Simulation summary

MS-B86bl gives cobalt monogermanide (Pnma) (ε_biax = -3% in the (010) plane, all other strains zero) a density of states within about 0.2 eV of the Fermi energy of 0.726 states/eV per atom.
rMS-RPBEl gives Fe3GaGe2 (P6/mmm) a density of states within about 0.2 eV of the Fermi energy of 0.420 states/eV per atom, a spin polarization near the Fermi level of -46.30 % and a max. atomic spin moment ms of 1.706 μ_B.
r2SCAN+SOC predicts that CaPdAlSi2 (I-4m2) (+3.6% biaxial strain in the (100) plane) has a density of states within about 0.2 eV of the Fermi energy of 0.204 states/eV per atom, a strain energy per atom of 27.53 meV/atom and a mean biaxial stress (tension positive) of 6.689 GPa.
BLYP predicts that Ta3Nb3CN2 (P3m1) has a density of states within about 0.2 eV of the Fermi energy of 0.447 states/eV per atom.
GGA-PBEsol gives Ag2CuAlS4 (I-4) a density of states within about 0.2 eV of the Fermi energy of 0.754 states/eV per atom.
GGA-PBEsol gives ScZr2Rh4Zn(11-20) (R-3m) (t_film = 4.5 Å) a density of states within about 0.2 eV of the Fermi energy of 0.500 states/eV per atom.
HSE predicts that tin sesquiselenide(0001) (R-3c) (t_film = 9.7 Å) has a density of states within about 0.2 eV of the Fermi energy of 0.542 states/eV per atom.
HSE gives ScTi2B6 (P6/mmm) a density of states within about 0.2 eV of the Fermi energy of 0.150 states/eV per atom.
rVV10 gives Ca2Ga2In (Immm) a density of states within about 0.2 eV of the Fermi energy of 0.636 states/eV per atom.
LDA predicts that Au4CuAl (Cmmm) has a density of states within about 0.2 eV of the Fermi energy of 0.314 states/eV per atom.
GGA-PBEsol predicts that TaW5Mo (Fmm2) has a density of states within about 0.2 eV of the Fermi energy of 0.412 states/eV per atom.
optB88-vdW predicts that Ir3Au (Cmmm) has a density of states within about 0.2 eV of the Fermi energy of 1.552 states/eV per atom and a ⟨vF⟩ of 3.284 10⁵ m/s.
GGA-PBEsol predicts that Mn2CoInN (P4/mmm) (ε_biax = +2% in the (001) plane, all other strains zero) has a density of states within about 0.2 eV of the Fermi energy of 1.008 states/eV per atom, a spin polarization near the Fermi level of -14.64 %, a max. atomic spin moment ms of 1.736 μ_B and a mean biaxial stress (tension positive) of 9.419 GPa.
rMS-RPBEl gives VRuGa (P6_3/mmc) (keeping the VNiGa lattice) a density of states within about 0.2 eV of the Fermi energy of 0.582 states/eV per atom.
GGA-PBEsol predicts that LaAgSbF (P4/nmm) (-1% uniaxial strain parallel to [001]) has a density of states within about 0.2 eV of the Fermi energy of 0.036 states/eV per atom, a strain energy per atom of 0.318 meV/atom and a σ (uniaxial, tension positive) of -0.412 GPa.
AM05 gives Nb2Co3Al3 (P4mm) (uniaxial strain ∥ [110]: +2.25%, transverse dimensions constant) a density of states within about 0.2 eV of the Fermi energy of 0.729 states/eV per atom.
r²SCAN gives Ti2Ni2Si (Immm) a density of states within about 0.2 eV of the Fermi energy of 0.836 states/eV per atom, an orientationally averaged unscreened plasma frequency of 3.841 eV and a ρ0λ averaged over transport directions of 11.20 10⁻¹⁶ Ω m².
GGA-PBEsol predicts that cubic perovskite SrNbO3 (Pm-3m) has a density of states within about 0.2 eV of the Fermi energy of 0.234 states/eV per atom.
r²SCAN predicts that ordered WGe0.5Si1.5(0 1 0) (Immm) (t_film = 7.9 Å) has a density of states within about 0.2 eV of the Fermi energy of 0.451 states/eV per atom.
BLYP predicts that YNi3ZnAl (P2/m) (keeping the CaNi3ZnAl lattice) has a density of states within about 0.2 eV of the Fermi energy of 0.703 states/eV per atom.
optB88-vdW predicts that Ni4CuAl5 (P4/mmm) has a density of states within about 0.2 eV of the Fermi energy of 0.361 states/eV per atom.
MS2 predicts that Ti3Cu (Pm-3n) has a density of states within about 0.2 eV of the Fermi energy of 1.181 states/eV per atom.
GGA-PBEsol predicts that Ag4TeO5 (I4/m) has a density of states within about 0.2 eV of the Fermi energy of 0.263 states/eV per atom.
GGA-PBEsol predicts that CoNiPt2 (P-6m2) (on the lattice of CoNiCu2) has a density of states within about 0.2 eV of the Fermi energy of 1.038 states/eV per atom, a spin polarization near the Fermi level of -60.03 % and a max. atomic spin moment ms of 1.736 μ_B.
optB88-vdW predicts that Au3In (Pmmn) (-3% uniaxial strain parallel to [001]) has a density of states within about 0.2 eV of the Fermi energy of 0.338 states/eV per atom and a σ (uniaxial, tension positive) of -1.460 GPa.
LDA gives NiPt6In (P4/mmm) a density of states within about 0.2 eV of the Fermi energy of 1.252 states/eV per atom.
LDA predicts that Ir4AgCu (Amm2) (-1.2% uniaxial strain parallel to [010]) has a density of states within about 0.2 eV of the Fermi energy of 1.229 states/eV per atom.
r²SCAN gives Ni5Cu2 (Immm) a density of states within about 0.2 eV of the Fermi energy of 1.079 states/eV per atom, a spin polarization near the Fermi level of -71.52 % and a max. atomic spin moment ms of 0.736 μ_B.
GGA-PBEsol gives Cu2SiTe4 (I-42m) a density of states within about 0.2 eV of the Fermi energy of 0.581 states/eV per atom.
HSE predicts that NiCuAl2(1 1 0) (Fm-3m) (t_film = 6.2 Å) has a density of states within about 0.2 eV of the Fermi energy of 0.290 states/eV per atom.
HSE gives CuIr7 (Fm-3m) (-2% biaxial strain in the (001) plane) (remark: doubtful: the average over energy may be far from the value at the Fermi level itself, and can even change the other way) a density of states within about 0.2 eV of the Fermi energy of 0.689 states/eV per atom.
WC predicts that CaLa2Cu (P4mm) has a density of states within about 0.2 eV of the Fermi energy of 1.177 states/eV per atom and a ⟨vF⟩ of 2.650 10⁵ m/s.